Calculated properties

Within DFT (r2SCAN), NpSi in Pnma is found to have a plasma frequency of 2.72 eV, a rms Fermi velocity of 3.26 ×10⁵ m/s, a resistivity times mean free path of 22.9 ×10⁻¹⁶ Ω m², a lowest plasma frequency of 2.43 eV, a highest plasma frequency of 3.15 eV and a resistivity times mean free path along best axis of 18.0 ×10⁻¹⁶ Ω m².
Within DFT (r2SCAN), CuEu in Pm-3m is found to have a plasma frequency of 5.00 eV, a rms Fermi velocity of 4.65 ×10⁵ m/s, a resistivity times mean free path of 10.2 ×10⁻¹⁶ Ω m² and a spin polarisation of current of -16 %.